rhombohedral Y<sub>6</sub>WO<sub>12</sub> [R-3, no. 148]
functional: HSE06
ε<sub>inf</sub>: 3.96
optical index n: 1.99
birefringence: 0.047
reflectance in the transparent region below the gap: 0.110
electronic contribution to the polarizability: 30.4 Å³ per formula unit

NbInSb [Fddd]
functional: r2SCAN
volume per atom: 22 Å^3/atom

orthorhombic Ni<sub>2</sub>Pd<sub>6</sub>Te [Cmmm, no. 65], double counting: fixed, bands: r2scan, kelvin: 600
functional: r²SCAN+DMFT at 600 K with a fixed double counting, paramagnetic
charge gap of the paramagnetic DMFT solution: 0.0 eV
max. long-lived local moment m<sub>z</sub> (DMFT, PM phase): 0.71 μB
maximum DMFT instantaneous local moment √⟨m_z²⟩: 1.04 μB

pseudocubic Si<sub>3</sub>P<sub>4</sub> [P-43m, no. 215]
functional: r2SCAN
r2SCAN phonon thermal conductivity in the a direction at 300 K from Boltzmann transport theory: 38.95 W/(m K)
r2SCAN lattice thermal conductivity κ<sub>L</sub> in the b direction at 300 K from the phonon Boltzmann equation: 38.95 W/(m K)
c-axis lattice thermal conductivity at 300 K from the Boltzmann transport equation with r2SCAN: 38.95 W/(m K)
phonon mean free path at which the normalized cumulative κ<sub>L</sub> reaches 0.5 (BTE with r2SCAN, T = 300 K): 122.1 nm
lattice contribution to the thermal conductivity at 300 K (directional average, single isotope per element, r2SCAN + BTE): 39.75 W/(m K)
4ph scattering rate Γ<sub>4ph</sub> normalised by the total rate for heat-carrying modes at 300 K (BTE with r2SCAN force constants): 4.3 %

monoclinic Ca<sub>2</sub>Pt<sub>2</sub>In<sub>3</sub>Ge [Cm, no. 8]
functional: r2SCAN
Re ε<sub>r</sub> at 633 nm wavelength: -2.5
imaginary part of the dielectric function at 633 nm: 16

AgSb5O13 [Cmcm]
functional: r2SCAN
phonon cutoff frequency: 927 1/cm
highest LO phonon frequency at Γ: 927 1/cm
phonon band centre: 385 1/cm
Debye temperature θ<sub>D</sub> from the average phonon frequency: 738 K
widest phononic band gap: 52 1/cm
zero-point energy: 71.6 meV/atom

monoclinic RbPuV<sub>2</sub>O<sub>8</sub> [C2/m, no. 12]
functional: r²SCAN+U
E<sub>VBM</sub> − E<sub>VBM</sub>(opposite spin): 0.45 eV
CBM offset between the two spin channels: 0.59 eV

cubic TiTa<sub>2</sub>Mo [F-43m, no. 216]
functional: r²SCAN+rVV10
density: 12.49 g cm⁻³
decomposition energy ΔE<sub>d</sub> (compound minus competing phases): 130 meV/atom
atomization energy per atom: 6.89 eV per atom
DOS(E<sub>F</sub>): 1.47 per eV per atom

Sr2PdAl [R3m], (0001) surface, ending in Sr over PdAl
functional: r²SCAN+rVV10
WF: 2.8 eV

hexagonal AmCl<sub>3</sub> [P6<sub>3</sub>/m, no. 176]
functional: r2SCAN
magnetic moment per atom: 1.5 μB/atom

NdAlSi2 [P-3m1]
functional: r2SCAN
magnetic moment per atom: 0.8 μB/atom

monoclinic Ba<sub>2</sub>Au<sub>2</sub>In [C2/c, no. 15]
functional: r2SCAN
Ba 5d contribution to N(E<sub>F</sub>) in states per eV per Ba atom: 0.66
Au 5d contribution to N(E<sub>F</sub>) in states per eV per Au atom: 0.079
In 5s contribution to N(E<sub>F</sub>) in states per eV per In atom: 0.037
In 5p contribution to N(E<sub>F</sub>) in states per eV per In atom: 1.07